First-principles data

| compound | symmetry | system | method | remark | result |
|---|---|---|---|---|---|
| AgAu31S16 | R-3m | - | B3LYP | - | calculated band gap 3.17 eV |
| Y3Sc5S8 | R-3m, No. 166 | bismuth-on-scandium substitution (site 1 of 3), 1 out of 10 | r2SCAN | doubtful: the result may have an error that comes from the set-up or the analysis | mean distance from the doped site to its 6 nearest neighbours 3.101 Å |
| Ca6Co(CN2)2N3 | P21212, No. 18 | at a temperature of 600 K | r2SCAN | - | isochoric heat capacity 2.53 MJ/(m³ K); heat capacity weighted anharmonic linewidth percent of frequency 6.7 |
| ScMgMo | P4/nmm | - | r2SCAN with the coupling to phonons | - | Sommerfeld coefficient γ in r2SCAN, with any correction for spin-orbit coupling 6.15 mJ/(mol K²) |
| FrAgH2 | Fd-3m, No. 227 | - | r2SCAN | - | volume 20.4 Å³/atom |
| HoNiGa2 | Cmcm, No. 63 | - | r2SCAN | metallic, and in good metals electrons carry most of the heat | bulk over shear modulus 1.82; longitudinal sound speed 4.50 km/s; transverse sound speed 2.53 km/s; mean sound speed 2.82 km/s; Debye temperature 328 K; minimum lattice thermal conductivity 0.81 W/(m K) |
| CeSi2 | I41/amd | - | PET-OMat-S (machine-learned potential) | - | volume 19.7 Å³/atom |
| o-MgB12C2 | - | negative charge carriers (e⁻) | HSE06 + SOC | - | highest power factor over relaxation time (300 K) 16 ×10¹⁰ W/(m K² s); highest power factor over relaxation time (600 K) 36 ×10¹⁰ W/(m K² s); highest power factor over relaxation time (900 K) 55 ×10¹⁰ W/(m K² s) |
| PbMn2F6 | P-31m, No. 162 | ferromagnetic | PBEsol | - | net magnetic moment 1.11 μB/atom |
| InGa3P3Sb | P3m1, No. 156 | biaxially strained by +0.8% in the (11-20) plane | PBEsol | - | lowest optical phonon at the zone centre (negative if imaginary) 41.46 cm⁻¹ |
| CsPaI6 | R-3m | - | r2SCAN+rVV10 | - | field gradient Vzz (Cs) -0.49 ×10²¹ V/m²; field gradient's asymmetry (Cs) 0.01; quadrupole coupling size (Cs) 0.041 MHz; highest NQR line (Cs) 0.009 MHz; field gradient Vzz (Pa) 4.85 ×10²¹ V/m²; field gradient's asymmetry (Pa) 0.00 |
| SrAg2Al2 | I4/mmm, No. 139 | - | r2SCAN | - | formation energy -0.24 eV/atom |